Simulation summary

## 1T-ZrS2
r²SCAN+rVV10 results
shear modulus: 26 GPa
Young's modulus: 63 GPa

## Ba2Pt3ZnSn4 (space group No. 115)
r²SCAN results
plasma frequency: 4.42 eV
rms Fermi velocity: 6.40 ×10⁵ m/s
resistivity times mean free path: 16.8 ×10⁻¹⁶ Ω m²
lowest plasma frequency: 3.29 eV
highest plasma frequency: 4.89 eV
resistivity times mean free path along best axis: 13.7 ×10⁻¹⁶ Ω m²

## BaZn3Sb3 (space group No. 148)
r²SCAN+rVV10 results
states at Fermi level with spin-orbit coupling: 0.32 per eV per atom

## Ti2O(PO4)2 (space group No. 2), S_O defect, crystallographic site 2i, (x, y, z) = (0.13, 0.78, 0.98)
HSE results
transition level above valence band (+2/+1): 1.58 eV
transition level below conduction band (+2/+1): 3.21 eV
transition level above valence band (+1/0): 1.75 eV
transition level below conduction band (+1/0): 3.05 eV